{"formula": "BiInBa", "sg": "Pnma, No. 62", "xc": "r2SCAN+rVV10", "energy above the convex hull [meV/atom]": 115, "cohesive energy [eV/atom]": 3.17, "crystallographic density Dx [g/cm³]": 6.80, "formation energy per atom including spin-orbit coupling [eV/atom]": -0.688}
{"formula": "HfRh2Ni", "sg": "P4/mmm", "xc": "r2SCAN meta-GGA", "V/N [Å³ per atom]": 14.3}
{"formula": "C13H14N6O2", "sg": "P-1, No. 2", "xc": "r2SCAN+rVV10", "2p-projected electron count per C site in the occupied bands": 2.7, "occupied C 2p band center relative to the valence band maximum [eV]": -5.17, "1s-projected electron count per H site in the occupied bands": 0.7, "occupied H 1s band center relative to the valence band maximum [eV]": -5.57, "2p-projected electron count per O site in the occupied bands": 4.5, "occupied O 2p band center relative to the valence band maximum [eV]": -3.85}
{"formula": "P63mc BeO(10-10) grown on R-3m CuRhO2(11-20)", "xc": "r2SCAN+rVV10 with HSE06 band edges", "VBO (BeO − CuRhO2) [eV]": -3.16, "CBO (BeO − CuRhO2) [eV]": 4.15}
{"formula": "I-42m V3S(110) on an I4/mmm Ba2ZrO4(001) substrate", "xc": "r2SCAN+rVV10", "remark": "this method failed a lab check: work of separation", "interface separation energy [J/m^2]": 1.37}
{"formula": "BiRuPb2O6(0 0 1)", "sg": "P21/c, No. 14", "case": "thickness t = 12.5 Å", "xc": "r2SCAN+rVV10", "remark": "not the ground state", "calculated band gap [eV]": 0.36}
{"formula": "LaSrRbBr6", "sg": "P-31c, No. 163", "xc": "r2SCAN+rVV10", "Vzz(Br) [×10²¹ V/m²]": -5.47, "Br quadrupolar asymmetry parameter ηQ": 0.57, "Br NQCC (absolute value) [MHz]": 40.8, "highest NQR transition frequency for Br [MHz]": 21.5}
{"formula": "Zn2Co2Ir2TiHf", "sg": "P-4m2, No. 115", "case": "neutral zinc antisite on the hafnium site (Zn_Hf), 32-site supercell", "xc": "r2SCAN meta-GGA", "avg. 1NN radial relaxation around the defect (+ outward, − inward) [Å]": -0.065, "greatest distance moved by any host atom [Å]": 0.066}